r²SCAN run on CuAm2(SO4)2(TeO3)2 (P-1) finished: enthalpy of formation = -1.8 eV per atom
r2SCAN+rVV10 with HSE06 band edges run on Nb2GaC (0001) on rhombohedral Al2O3 (0001) (remark: this method failed a lab check: a barrier's change between two metals on one substrate) finished: n-SBH = 3.74 eV, p-SBH = 4.45 eV
HSE12 run on (001) monoclinic BaTiS4 surface (No. 15), 11.1 Å film finished: E_vac − E_VBM = 6.0 eV
PBEsol+D3 run on (010) orthorhombic MgCd2SSe2 surface (No. 36), 7.3 Å film finished: E_vac − E_VBM = 6.0 eV